Simulation summary

ZrTe2 (zirconium ditelluride) (Pa-3) by r2SCAN+D3(BJ) → unit-cell volume 361.1 Å³, number of formula units Z 4
Si3Ge (C2) by Tersoff (force field) → unit cell volume 461.9 Å³, number of formula units Z 6
RaPtCl6 (R-3m) by PBEsol → unit cell volume (hexagonal axes) 617.1 Å³, number of atoms in the cell 24
CdZnSSe (Pmn21) by PET-OMat-S (machine-learned potential) → cell volume 198.6 Å³, number of formula units Z 2
NiCuAl2 (I-4m2) by rVV10 → unit cell volume (8 atoms) 103.2 Å³, volume per atom 12.90 Å³
Hg4MgS4Se (R3m) by mBEEF → unit cell volume (hexagonal axes) 784.9 Å³, number of atoms in the cell 30
Cs2Au2SeS (Amm2) by r2SCAN+rVV10 → cell volume 402.8 Å³, number of atoms in the cell 12
Zn2GeSiSbAs3 (P1) by HSE06 → cell volume V 188.9 Å³, number of formula units Z 1
Mn2AgAl (P4/mmm) by r2SCAN → unit-cell volume (4 atoms) 61.68 Å³, volume per atom 15.42 Å³
MoMn3B4 (Pmm2) by r2SCAN → cell volume V 72.00 Å³, number of formula units Z 1
GdGa3O6 (R3) by r2SCAN → unit cell volume (hexagonal axes) 321.4 Å³, number of atoms in the cell 30
Nd6RhTe5 (C2/m) by r2SCAN → unit cell volume 764.2 Å³, number of formula units Z 2, volume per atom 31.84 Å³